Calculations on Ir(Pt) in Ca3Pt2In3 (P31m, #157) (1 in 6) with r2SCAN+rVV10+SOC yield a density of states within about 0.4 eV of the Fermi level of 0.521 states/eV per atom. With r2SCAN, we obtain for NiPdZn10 (Imm2) a density of states within about 0.4 eV of the Fermi level of 0.274 states/eV per atom. Calculations on Na2ScRuO6 (I4/mmm, #139) with r2SCAN yield a density of states within about 0.4 eV of the Fermi level of 0.365 states/eV per atom. With PBEsol, we obtain for PtCuO4 (I4_1md, #109) a density of states within about 0.4 eV of the Fermi level of 0.740 states/eV per atom, a spin polarisation near the Fermi level of -1.84 % and a largest spin moment on one atom of 0.146 μB. With r2SCAN+rVV10, we obtain for P(C) (site 2 of 2) in Si4C3Ge (Pmm2, #25) (1 in 12) a density of states within about 0.4 eV of the Fermi level of 0.139 states/eV per atom. Calculations on neutral Vac(K) (site 2 of 2) in K3TiNb2O9 (P-3m1, #164) (30-atom cell) with MS1 yield a density of states within about 0.4 eV of the Fermi level of 0.452 states/eV per atom. With PBEsol, we obtain for Mg2Ag3In (Cmmm, #65) a density of states within about 0.4 eV of the Fermi level of 0.248 states/eV per atom. With PBEsol, we obtain for AlB2-type ScZn2 a density of states within about 0.4 eV of the Fermi level of 0.685 states/eV per atom, a shear modulus (Hill average) of 57.68 GPa, a Young's modulus (Hill average) of 141.8 GPa, a highest zone-centre vibration of the computed cell of 253.3 cm⁻¹, a Poisson's ratio (Hill average) of 0.229 and a longitudinal speed of sound in a polycrystal of 5.303 km/s. Calculations on Te(Se) (site 4 of 7) in TaW3SSe7 (Cm, #8) (14.3% Te) with r2SCAN yield a density of states within about 0.4 eV of the Fermi level of 0.280 states/eV per atom. Calculations on neutral Vac(Ga) in Ta4Ga2N (Pbam, #55) (28-atom cell) with r2SCAN+SOC yield a density of states within about 0.4 eV of the Fermi level of 0.440 states/eV per atom. Calculations on SmScAs2 (R-3m, #166) with LDA yield a density of states within about 0.4 eV of the Fermi level of 2.367 states/eV per atom, a spin polarisation near the Fermi level of 87.73 % and a largest spin moment on one atom of 5.375 μB. With PBEsol, we obtain for a neutral H interstitial in Rb3As2 (C2/c) (30-atom cell) a density of states within about 0.4 eV of the Fermi level of 0.721 states/eV per atom. Calculations on GaAl2N2As (P3m1, #156) with vdW-DF2 yield a density of states within about 0.4 eV of the Fermi level of 0.150 states/eV per atom. Calculations on a neutral P vacancy in MoCoP (Pnma) (24-atom cell) with r2SCAN yield a density of states within about 0.4 eV of the Fermi level of 0.655 states/eV per atom. Calculations on Mg3Pd6Ag2Au (C2/m, #12) (-0.8% biaxial strain in the (001) plane) with r2SCAN yield a density of states within about 0.4 eV of the Fermi level of 0.324 states/eV per atom, an energy relative to the unstrained cell of 1.631 meV/atom and a mean in-plane stress, positive in tension of -2.084 GPa.